{"compound": "CaAu2Zn5", "space_group": "Immm, #71", "method": "DFT-r2SCAN", "conventional cell volume [Å³]": 289.3, "number of formula units Z": 2}
{"compound": "VMnAl", "space_group": "I4mm, #107", "method": "DFT-PBEsol", "volume of the unit cell (6 atoms) [Å³]": 74.74, "volume per atom [Å³]": 12.46}